DFT results

Crystal & Symmetry & Method & Main component V_zz of the EFG tensor at I [×10²¹ V/m²] & I-site field-gradient asymmetry parameter & Absolute value of the nuclear quadrupole coupling constant of iodine [MHz] & Highest I NQR frequency [MHz] \\
\hline
Tl5ICl4 & C2/m & r2SCAN+rVV10 & -4.81 & 0.48 & 80.1 & 23.1 \\